First-principles data

SrZnO2(100) contacted by NbSb2(001) / r2SCAN+rVV10 with HSE06 band edges (remark: this method failed a lab check: a barrier's change between two metals on one substrate) / electron Schottky barrier 1.65 eV / hole Schottky barrier 2.20 eV
Ge2As2Te5(0001) contacted by CoSi(111) / r2SCAN+rVV10 with HSE06 band edges (remark: this method failed a lab check: a barrier's change between two metals on one substrate) / electron Schottky barrier 0.214 eV / hole Schottky barrier 0.237 eV